trigonal RhC6N6H3 (P-31m), +1.2% biaxial strain in the (0001) plane by HSE06+BSE -> refractive index at 589 nm including excitonic effects 1.762
rock-salt CaO (Fm-3m), +5.4% shear strain between [110] and [001] by HSE06+BSE -> refractive index at 589 nm including excitonic effects 2.058 [experimental value: unstrained CaO (cubic, Fm-3m): refractive index 1.837 (293 K)]
monoclinic ordered Sn0.25Si0.75O2 (P2/m) by HSE06+BSE -> refractive index at 589 nm including excitonic effects 1.847
triclinic Al2Sr2Si2PN5 (P1) by HSE06+BSE -> refractive index at 589 nm including excitonic effects 2.530
3C-silicon carbide (F-43m), +4.5% biaxial strain in the (111) plane by HSE06+BSE -> refractive index at 589 nm including excitonic effects 2.833 [experimental value: unstrained SiC (β (zincblende), F-43m): refractive index 2.63 (at 671 nm, lithium light)]
OII-hafnia, +3% biaxial strain in the (001) plane by HSE06+BSE -> refractive index at 589 nm including excitonic effects 2.358 [experimental value: unstrained HfO2 (phase not stated): refractive index 1.95 (infrared)]
trigonal K2CaSe2 (P-3m1) by HSE06+BSE -> refractive index at 589 nm including excitonic effects 2.530
rhombohedral Lu2MgGeO6 (R3), -1.2% biaxial strain in the (0001) plane by HSE06+BSE -> refractive index at 589 nm including excitonic effects 2.038